At the DFT (r2SCAN) level, ScNi$_6$Ga$_6$ [Immm, No. 71] shows a unit cell volume (Z = 2) of 339.0 Å³.
At the HSE06+D3 level, orthorhombic thallium iodide shows a unit cell volume of 296.2 Å³ and a number of formula units Z of 4.
According to HSE06+D3, C$_8$H$_{26}$In$_2$N$_4$ [P-1, No. 2] has a unit cell volume of 361.2 Å³, a number of formula units Z of 1 and a volume per atom of 9.031 Å³.
At the r2SCAN+rVV10 level, Tl$_4$Dy$_3$TmS$_8$ [R-3m, No. 166] shows a unit cell volume (hexagonal axes) of 1222 Å³, a number of formula units Z of 3 and a volume per atom of 25.45 Å³.
At the DFT (PBE) level, NbSiC$_2$ [P-4m2, No. 115] shows a unit cell volume of 49.91 Å³ and a number of atoms in the cell of 4.
At the r2SCAN+U level, V$_2$OF$_5$ [P1, No. 1] shows a unit cell volume of 301.0 Å³ and a number of formula units Z of 3.
At the DFT (PBEsol) level, NaBa$_2$PtO$_6$ [P4/mmm, No. 123] shows a unit cell volume (Z = 1) of 139.5 Å³ and a volume per atom of 13.95 Å³.
At the DFT (r2SCAN) level, In4AlPAs4 [I-4m2] shows a unit cell volume (20 atoms) of 534.2 Å³.
At the PBE+U level, Cs$_2$CuCr$_3$F$_{12}$ [R-3m, No. 166] shows a unit cell volume (hexagonal axes, 54 atoms) of 897.5 Å³.
At the SevenNet-0 (machine-learned potential) level, ordered In$_{0.5}$Ga$_{0.5}$P$_{0.25}$Sb$_{0.75}$ [R-3m, No. 166] shows a unit cell volume (hexagonal axes) of 590.3 Å³ and a number of atoms in the cell of 24.
According to SevenNet-l3i5 (machine-learned potential), CaTl$_2$Cl$_4$ [C2/m, No. 12] has a unit cell volume of 447.5 Å³, a number of formula units Z of 2 and a volume per atom of 31.97 Å³.
At the r2SCAN+rVV10 level, GeSSe [P3m1, No. 156] shows a unit cell volume (3 atoms) of 64.14 Å³.
According to DFT (r2SCAN), Sc$_2$RuIn [Fm-3m, No. 225] has a unit cell volume of 304.2 Å³ and a number of atoms in the cell of 16.
At the rev-vdW-DF2 level, PbLuAuS3 [Cmc21] shows a unit cell volume of 577.0 Å³ and a number of formula units Z of 4.
At the PBE+U level, NiVO$_3$F [P2$_1$/m, No. 11] shows a unit cell volume of 129.2 Å³, a number of formula units Z of 2 and a volume per atom of 10.77 Å³.
According to hybrid DFT (HSE06), Zr$_2$GaSb$_3$ [P-4m2, No. 115] has a unit cell volume (6 atoms) of 133.4 Å³.
At the r2SCAN+rVV10 level, Tl3YS3 [P21/m] shows a unit cell volume of 397.3 Å³ and a number of atoms in the cell of 14.
According to r2SCAN0, ReO3-type CaHfF$_6$ has a unit cell volume of 610.2 Å³ and a number of formula units Z of 4.
According to vdW-DF-cx, RhNaK₂F₆ [Fm3̄m, No. 225] has a unit cell volume of 591.1 Å³ and a number of atoms in the cell of 40.
At the DFT (r2SCAN) level, Li$_3$La$_3$Ir$_2$O$_{12}$ [P1, No. 1] shows a unit cell volume (Z = 1) of 239.8 Å³.
At the DFT (r2SCAN) level, Nb$_3$Os$_5$H$_2$ [Cmmm, No. 65] shows a unit cell volume (20 atoms) of 256.2 Å³.
According to r2SCAN+U, SrLaMnRhO6 [R3] has a unit cell volume (hexagonal axes) of 353.1 Å³, a number of atoms in the cell of 30 and a volume per atom of 11.77 Å³.
According to r2SCAN+rVV10, Pb$_2$HgI$_6$ [P-1, No. 2] has a unit cell volume of 373.9 Å³ and a number of formula units Z of 1.
According to vdW-DF-cx, AuAlO$_2$ [P4/mmm, No. 123] has a unit cell volume (Z = 1) of 50.04 Å³ and a volume per atom of 12.51 Å³.
According to DFT (PBE), GeWO$_5$ [Amm2, No. 38] has a unit cell volume (Z = 2) of 179.6 Å³ and a volume per atom of 12.83 Å³.
According to DFT (r2SCAN), Li4BrCl3 [Pm-3m] has a unit cell volume of 141.8 Å³ and a number of formula units Z of 1.
According to vdW-DF-cx, NiCu2Al [R-3m] has a unit cell volume (hexagonal axes, Z = 3) of 145.1 Å³.
At the DFT (r2SCAN) level, TlPaO$_3$ [Pm-3m, No. 221] shows a unit cell volume of 83.90 Å³, a number of formula units Z of 1 and a volume per atom of 16.78 Å³.
At the r2SCAN+rVV10 level, rock-salt MgS [Fm-3m] shows a unit cell volume of 139.8 Å³, a number of formula units Z of 4 and a volume per atom of 17.47 Å³.
According to r2SCAN+U, K$_2$Cu$_2$(SeO$_3$)$_3$ [P2$_1$/c, No. 14] has a unit cell volume of 917.8 Å³ and a number of formula units Z of 4.
At the hybrid DFT (HSE06) level, Al2SbBi [I-42d] shows a unit cell volume of 490.2 Å³ and a number of atoms in the cell of 16.
According to SevenNet-l3i5 (machine-learned potential), HfV$_2$NiSi$_2$ [R-3m, No. 166] (remark: doubtful: it relaxed to a cell whose proportions differ from the given one's by over 8%) has a unit cell volume (hexagonal axes) of 288.0 Å³ and a number of atoms in the cell of 18.